Simulation summary

tetragonal yttrium pyrogermanate by HSE06 -> magnetic moment per atom 0.00 μB per atom